Computed values

* Fe3 Ge5 Hf1 Mn3 Si1 (space group P2): PBEsol (remark: another spin order may be lower) net magnetic moment 9.41 μB per formula unit
* iron pyroborate (space group P-1): MS2 (remark: in its own antiferromagnetic order) net magnetic moment 0.00 μB per formula unit
* Cu1 Mn2 Ni1 Sb2 (space group P-4m2): PBEsol net magnetic moment 8.53 μB per formula unit
* Ca2 O6 Ta1 Y1 (space group R-3): HSE06 net magnetic moment 0.00 μB per formula unit
* Fe7InN2 (space group P4/mmm): HSE06 (remark: another spin order may be lower) net magnetic moment 17.57 μB per formula unit
* Mn1 Sb2 Ti6 (space group P-62m): r²SCAN net magnetic moment 0.00 μB per formula unit
* Se8 V1 Zr4 (space group C2/m): r²SCAN net magnetic moment 0.00 μB per formula unit
* Al1 Co2 Cu2 Ir1 (space group Imm2): HSE06 (remark: another spin order may be lower) net magnetic moment 4.73 μB per formula unit
* Ra2Ca2Bi2O (space group P63/mmc): r2SCAN+rVV10 net magnetic moment 0.00 μB per formula unit
* B1 Hf3 N4 Sc2 (space group C2/m): r²SCAN net magnetic moment 0.00 μB per formula unit
* Pt3 V1 (space group Fmmm): r²SCAN (remark: another spin order may be lower) net magnetic moment 1.06 μB per formula unit
* Pt1 Sc2 (space group Pnma): r²SCAN net magnetic moment 0.00 μB per formula unit
* Li2 Se6 Ti2 U1 (space group C2/m): r²SCAN net magnetic moment 4.00 μB per formula unit
* strontium carbonate (space group R3m): HSE06 net magnetic moment 0.00 μB per formula unit
* As2 Ni5 Sn1 (space group I4/mmm): r²SCAN net magnetic moment 0.00 μB per formula unit
* Au2 Hf4 Zn1 (space group I4/mmm): r²SCAN net magnetic moment 0.00 μB per formula unit
* LaMoFe11 (space group Imm2): r²SCAN net magnetic moment 26.61 μB per formula unit
* Co4 Sc3 Si8 Zr5 (space group Pmm2): r²SCAN (remark: the magnetic order is undecided) net magnetic moment 1.8 μB per formula unit
* Cu1 Ga1 S3 Zn1 (space group I212121): r²SCAN net magnetic moment 0.00 μB per formula unit
* Ge2 O6 V1 (space group Cmmm): r2SCAN+U net magnetic moment 0.00 μB per formula unit
* Ca4Fe2Al2O11 (space group C2): r²SCAN net magnetic moment 0.00 μB per formula unit
* Ti3Co4 (space group I4/mmm): LAK (remark: doubtful; another spin order may be lower) net magnetic moment 4.89 μB per formula unit
* Mn1 Sc1 Si1 (space group P-62m): r²SCAN net magnetic moment 0.00 μB per formula unit
* Cd2 I1 Sr2 (space group P63/mmc): r2SCAN+rVV10 net magnetic moment 0.00 μB per formula unit